DFT results

MgAu7Al2 intermetallic in I4/mmm, no. 139; DFT (PBEsol); cell volume V (20 atoms) 352.5 Å³
SrAl2O4 in P21/m; HSE06 hybrid DFT; cell volume V (14 atoms) 154.8 Å³